Simulation summary

Crystal	Symmetry	Theory	Net magnetic moment [μB/formula unit]
BaCuScS$_3$	Cmcm	HSE06	0.00